Within r2SCAN + SOC, hole carriers in BN (P63/mmc) is found to have a Seebeck coefficient at 900 K (doping 1e+18 per cm³) of 692 μV/K, a Seebeck coefficient at 900 K (doping 1e+19 per cm³) of 494 μV/K, a Seebeck coefficient at 900 K (doping 1e+20 per cm³) of 299 μV/K and a Seebeck coefficient at 900 K (doping 1e+21 per cm³) of 128 μV/K.
Within r2SCAN meta-GGA, BaLa2RuO7 (P21/c) is found to have a nearest neighbours (Ru–O) of 1.87 Å, a nearest neighbours (La–O) of 2.36 Å and a nearest neighbours (Ba–O) of 2.66 Å.
W4Rh5Cu (Pmmm) was studied in r2SCAN meta-GGA, where its states at the Fermi level equals 0.60 per eV per atom.
Within HSE06 hybrid DFT, SbO2H5Cl6 (C2/c) is found to have a calculated band gap of 3.18 eV.